Task: estimate the vdW-DF3-opt2 result for TlHF2 (R-3m) (+0.5% uniaxial strain along [0001]).
Answer: computed smallest direct gap 4.214 eV

Q: What does r2SCAN give for Co1 Cu1 Ge1 S4 (Imma) (T/K = 600)?
A: The frequency below which heat is carried (50%) is 57 cm-1 and the frequency below which heat is carried (90%) is 148 cm-1.